DFT results

formula & symmetry & system & method & remark & result \\
\hline
InSe(0001) (P6̄m2) contacted by NdZn(110) (Pm3̄m) & - & - & r²SCAN+rVV10 with HSE06 band edges & this method failed a lab check: a barrier's change between two metals on one substrate; 4f levels left out & electron barrier 0.630 eV; hole barrier 0.472 eV \\
B2 NiMn & Pm-3m & - & PBEsol & - & net magnetic moment 2.14 μB per atom \\
tetragonal Rh₅FeTi₂B₂ & P4/mbm & - & r2SCAN & - & nearest neighbours (Rh–B) 2.15 Å; nearest neighbours (Fe–Rh) 2.56 Å; nearest neighbours (Ti–B) 2.56 Å \\
titanite-type CaGe₂O₅ & C2/c & conduction-band electrons & HSE06 + spin-orbit coupling & - & Seebeck coefficient at 300 K (doping 1e+18 per cm³) -360 μV/K; Seebeck coefficient at 300 K (doping 1e+19 per cm³) -174 μV/K; Seebeck coefficient at 300 K (doping 1e+20 per cm³) -50 μV/K \\